First-principles data

We ran G₀W₀@r2SCAN on NaSc2AsS2 (R3m) (start: r²SCAN, carriers: electrons) and found that its electron effective mass m* from single-shot GW along the axis of smallest mass is 0.39 m₀, its G0W0 electron effective mass along the heaviest direction is 3.33 m₀, its assured G0W0 electron DOS effective mass is 2.04 m₀, its G0W0 Fermi surface complexity factor for electrons is 7.1 and its assured electron complexity factor (G0W0) is 7.1.
When N32 Si15 Sn1 Zn16 (P1) (start: r²SCAN, carriers: electrons) is calculated with G₀W₀@r2SCAN, the electron effective mass m* from single-shot GW along the axis of smallest mass is 0.31 m₀, the G0W0 electron effective mass along the heaviest direction is 0.35 m₀, the G0W0 electron density-of-states effective mass is 0.32 m₀, the assured G0W0 electron DOS effective mass is 0.32 m₀, the G0W0 Fermi surface complexity factor for electrons is 1 and the assured electron complexity factor (G0W0) is 1.